Calculated properties

hexagonal intermetallic Eu2Mg17 (space group P63/mmc, no. 194), 151Eu Mössbauer resonance; r²SCAN; mean isomer shift against EuF3 -10.3 mm/s